{"compound": "OTeZr", "space_group": "P4/nmm, tetragonal", "system": "temperature: 900, bands: hse06", "method": "Boltzmann transport with scattering in proportion to the density of states (r2SCAN's bands fitted to HSE06's, with spin-orbit coupling)", "Seebeck coefficient α (no doping, 900 K, 1/τ ∝ DOS) [uV/K]": 557}